First-principles data

Crystal & Space group & Theory & Result & expt. \\
\hline
Cu$_2$NiO$_3$ & C2, No. 5 & r2SCAN & crystallographic density D$_x$ 6.74 g/cm³; energy above the lowest-energy combination of other phases 50 meV/atom; cohesive energy 4.35 eV/atom & - \\
cubic perovskite LiSrF$_3$ & - & r2SCAN & crystallographic density D$_x$ 4.53 g/cm³; energy above the lowest-energy combination of other phases 43 meV/atom; cohesive energy 4.97 eV/atom & - \\
HfTa$_2$Co$_2$Si$_3$ & Cmcm, No. 63 & PBE & crystallographic density D$_x$ 10.79 g/cm³; cohesive energy 6.51 eV/atom; total density of states (TDOS) at E$_F$ 0.60 per eV per atom & - \\
CsFeO2 & Pca21 & r²SCAN+U & crystallographic density D$_x$ 4.92 g/cm³; energy above the lowest-energy combination of other phases -106 meV/atom & - \\
antimony phosphate (SbPO$_4$) & P2$_1$/m, No. 11 & r2SCAN & crystallographic density D$_x$ 4.29 g/cm³; cohesive energy 4.91 eV/atom & density 4.45 g/cm³ (X-ray density) \\
brucite-type zinc hydroxide & - & r²SCAN+rVV10 & crystallographic density D$_x$ 4.18 g/cm³; energy above the lowest-energy combination of other phases 17 meV/atom; cohesive energy 3.70 eV/atom & density 4 g/cm³ (CdI2 type (C6), high-pressure form, powder, synthesised above 120 kbar at 400 C) \\
W$_2$CoBeSi$_2$ & Ama2, No. 40 & r2SCAN & crystallographic density D$_x$ 11.63 g/cm³; energy above the lowest-energy combination of other phases -16 meV/atom; cohesive energy 5.98 eV/atom; total density of states (TDOS) at E$_F$ 0.38 per eV per atom & - \\
SCl4 & C2/m & r²SCAN+D4 & crystallographic density D$_x$ 2.01 g/cm³; energy above the lowest-energy combination of other phases 51 meV/atom & - \\
Ca3Al2Si4 & P-62m & r2SCAN & crystallographic density D$_x$ 2.45 g/cm³; energy above the lowest-energy combination of other phases 56 meV/atom; cohesive energy 3.98 eV/atom; total density of states (TDOS) at E$_F$ 0.41 per eV per atom & - \\
CsPtP & P2$_1$/c, No. 14 & r2SCAN & crystallographic density D$_x$ 6.97 g/cm³; energy above the lowest-energy combination of other phases -69 meV/atom; cohesive energy 3.98 eV/atom; total density of states (TDOS) at E$_F$ 0.18 per eV per atom & - \\
Ag$_2$CoO$_2$ & P$\bar{3}$m1, No. 164 & r2SCAN & crystallographic density D$_x$ 8.37 g/cm³; energy above the lowest-energy combination of other phases 9 meV/atom; cohesive energy 4.02 eV/atom; total density of states (TDOS) at E$_F$ 0.30 per eV per atom & - \\
Cs$_4$Au$_3$Br & Im$\bar{3}$m, No. 229 & PBE & crystallographic density D$_x$ 5.93 g/cm³; energy above the lowest-energy combination of other phases 14 meV/atom; cohesive energy 2.35 eV/atom & - \\
MgPtP & Pnma & PBEsol & crystallographic density D$_x$ 8.84 g/cm³; total density of states (TDOS) at E$_F$ 0.33 per eV per atom & - \\
Cs$_3$InCl$_6$ & F$\bar{4}$3m, No. 216 & r2SCAN & crystallographic density D$_x$ 3.29 g/cm³; cohesive energy 3.18 eV/atom & - \\
Cs$_3$TiS$_4$ & Pmm2, No. 25 & PBEsol & crystallographic density D$_x$ 3.70 g/cm³ & - \\
TiMoCu$_2$ & P4mm, No. 99 & PBEsol & crystallographic density D$_x$ 8.245 g/cm³; mean distance to the closest neighbouring atom 2.587 angstrom; length of lattice vector a 3.142 angstrom; unit cell dimension c 5.528 angstrom; ⟨d$_{NN}$⟩ (Mo site, 10-fold coordination) 2.667 angstrom & - \\
beryllium (Be) & R$\bar{3}$m, No. 166 & r²SCAN+rVV10 & crystallographic density D$_x$ 1.90 g/cm³; cohesive energy 3.87 eV/atom; total density of states (TDOS) at E$_F$ 0.054 per eV per atom & Be (hcp, P63/mmc): density 1.8 g/cm³ (293 K), cohesive energy 78 kcal/mol (heat of sublimation) \\
Bi$_2$Cu$_2$HgS$_5$ & R3m, No. 160 & r²SCAN+rVV10 & crystallographic density D$_x$ 6.76 g/cm³; energy above the lowest-energy combination of other phases 57 meV/atom; cohesive energy 3.24 eV/atom & - \\
AlSb & F-43m & PBEsol & crystallographic density D$_x$ 4.236 g/cm³; mean distance to the closest neighbouring atom 2.665 angstrom; length of lattice vector a 6.156 angstrom; ⟨d$_{NN}$⟩ (Sb site, 4-fold coordination) 2.665 angstrom & density 4.218 g/cm³ (sphalerite), a = 6.136 Å (sphalerite, 298 K) \\
Ni$_2$Fe$_5$OsO$_{12}$ & R32, No. 155 & r²SCAN+U & crystallographic density D$_x$ 6.32 g/cm³; energy above the lowest-energy combination of other phases 54 meV/atom & - \\
Pd5TlSe & P4/mmm & r²SCAN+rVV10 & crystallographic density D$_x$ 11.50 g/cm³; energy above the lowest-energy combination of other phases 121 meV/atom; cohesive energy 4.05 eV/atom; total density of states (TDOS) at E$_F$ 0.51 per eV per atom & - \\
La$_4$As$_3$Te & R$\bar{3}$m, No. 166 & r2SCAN & crystallographic density D$_x$ 6.11 g/cm³; energy above the lowest-energy combination of other phases 1 meV/atom; cohesive energy 5.21 eV/atom; total density of states (TDOS) at E$_F$ 0.28 per eV per atom & - \\
PtEu$_{2}$PCl & R3m & r2SCAN & crystallographic density D$_x$ 7.91 g/cm³; energy above the lowest-energy combination of other phases 32 meV/atom; cohesive energy 4.67 eV/atom; total density of states (TDOS) at E$_F$ 0.36 per eV per atom & - \\
NiAs-type vanadium phosphide & - & r²SCAN+rVV10 & crystallographic density D$_x$ 4.91 g/cm³; energy above the lowest-energy combination of other phases -59 meV/atom; cohesive energy 5.17 eV/atom; total density of states (TDOS) at E$_F$ 0.38 per eV per atom & density 5 g/cm³ (hexagonal, theoretical density) \\
NaCuZrSe$_3$ & Pnma, No. 62 & r2SCAN & crystallographic density D$_x$ 5.09 g/cm³; cohesive energy 4.29 eV/atom & - \\
Na6GeWO8 & P2 & PBEsol & crystallographic density D$_x$ 4.607 g/cm³; mean distance to the closest neighbouring atom 2.009 angstrom; length of lattice vector a 5.309 angstrom; b-axis lattice constant 6.573 angstrom; unit cell dimension c 5.687 angstrom; β (conventional cell) 108.4 ° & - \\
Sr$_2$Pd$_2$Ge & Fdd2, No. 43 & r2SCAN & crystallographic density D$_x$ 6.40 g/cm³; energy above the lowest-energy combination of other phases -40 meV/atom; cohesive energy 3.89 eV/atom; total density of states (TDOS) at E$_F$ 0.10 per eV per atom & - \\
potassium azide (KN$_3$) & C2/m, No. 12 & r2SCAN & crystallographic density D$_x$ 2.02 g/cm³; energy above the lowest-energy combination of other phases 23 meV/atom; cohesive energy 3.97 eV/atom & KN3 (I4/mcm): density 2.04 g/cm³ (293 K) \\
thallium antimony sulfide (TlSbS$_2$) & C2/c, No. 15 & r²SCAN+rVV10 & crystallographic density D$_x$ 5.97 g/cm³; energy above the lowest-energy combination of other phases 21 meV/atom; cohesive energy 3.22 eV/atom & TlSbS2 (weissbergite, P-1): density 5.79 g/cm³ \\
copper(II) selenide (CuSe) & F$\bar{4}$3m, No. 216 & r2SCAN & crystallographic density D$_x$ 5.89 g/cm³; cohesive energy 3.40 eV/atom; total density of states (TDOS) at E$_F$ 0.81 per eV per atom & CuSe (P63/mmc): cohesive energy 603 kJ/mol, or 3.12 eV per atom (heats of formation); CuSe (klockmannite, P63/mmc): density 6.122 g/cm³ (298 K, X-ray density) \\
Li$_3$CrH$_5$ & Cm, No. 8 & r2SCAN & crystallographic density D$_x$ 1.60 g/cm³; cohesive energy 2.49 eV/atom; total density of states (TDOS) at E$_F$ 0.18 per eV per atom & - \\
LiCdTl & I4mm, No. 107 & r2SCAN & crystallographic density D$_x$ 8.23 g/cm³; energy above the lowest-energy combination of other phases 67 meV/atom; cohesive energy 1.70 eV/atom; total density of states (TDOS) at E$_F$ 0.33 per eV per atom & - \\